AlVSbO$_{6}$ (space group P4$_{2}$nm, no. 102) (temp. 300 K) was studied in r2SCAN+U, where its frequency ω at which the normalized cumulative κ$_{L}$ reaches 50% equals 91 1/cm and its frequency ω at which the normalized cumulative κ$_{L}$ reaches 90% equals 279 1/cm.

Within DD-RSH-CAM, a Ru dopant on an Y site in YAG (yttrium aluminum garnet) (space group Ia$\bar{3}$d, no. 230) is found to have a luminescence band width at 300 K for capture of a hole by the defect with charge -1 of 0.77 eV.